At the PET-MAD-S 1.6+D3(BJ) (machine-learned potential) level, C$_{3}$GaGe$_{2}$NSi (Pm) shows a unit cell volume of 90.24 Å³ and a number of atoms in the cell of 8.

According to LAK, L12 GePt$_{3}$ (Pm-3m) has a unit-cell volume (4 atoms) of 63.44 Å³.

At the WC level, BeZnS2 (P3m1) shows a cell volume V of 66.86 Å³ and a number of formula units Z of 1.

According to GAM, In$_{3}$Pd$_{3}$Pt$_{3}$ScZr$_{2}$ (Imm2) has a cell volume of 443.4 Å³, a number of atoms in the cell of 24 and a volume per atom of 18.47 Å³.

According to DFT (LDA), Mg4SSeTe2 (Pm) has a volume of the unit cell of 225.8 Å³ and a number of formula units Z of 1.

At the DFT-r2SCAN level, Ba$_{8}$HfO$_{24}$Sn$_{7}$ (P4/mmm) shows a conventional cell volume of 566.4 Å³ and a number of formula units Z of 1.

At the PET-MAD-S 1.6 (machine-learned potential) level, ordered Hf$_{0.25}$Ti$_{0.75}$Si (Pm) shows a conventional cell volume (8 atoms) of 123.0 Å³.

According to PBE+U, ReMn2AlO6 (R3) has a volume of the conventional unit cell (hexagonal axes) of 319.8 Å³, a number of formula units Z of 3 and a volume per atom of 10.66 Å³.

According to MS0, LiOsSiTa (F-43m) has a unit cell volume of 217.1 Å³ and a number of atoms in the cell of 16.

According to PET-OMat-S (machine-learned potential), AlAs$_{2}$Ga$_{2}$P (I-4m2) has a unit cell volume (Z = 2) of 272.4 Å³ and a volume per atom of 22.70 Å³.

According to DFT-HSE06, Pt$_{3}$Se$_{6}$Sn$_{2}$ (P3m1) has a unit cell volume (Z = 1) of 272.5 Å³ and a volume per atom of 24.77 Å³.

At the SevenNet-0 (machine-learned potential) level, Ga$_{7}$N$_{6}$Sb (R3m) shows a cell volume V (hexagonal axes, 42 atoms) of 586.2 Å³.

According to DFT-r2SCAN, CdHfNi$_{4}$ (F-43m) has a volume of the conventional unit cell (Z = 4) of 315.4 Å³ and a volume per atom of 13.14 Å³.

According to vdW-DF2, Nb$_{4}$Ni (Fmmm) has a volume of the conventional unit cell (20 atoms) of 354.2 Å³.

At the PET-OMat-S (machine-learned potential) level, Au$_{3}$C$_{4}$Nb$_{8}$Sn (Imm2) shows a unit cell volume of 496.0 Å³, a number of atoms in the cell of 32 and a volume per atom of 15.50 Å³.

At the DFT-r2SCAN level, Sm7Ag33In8 (F-43m) shows a cell volume V (Z = 4) of 3886 Å³ and a volume per atom of 20.24 Å³.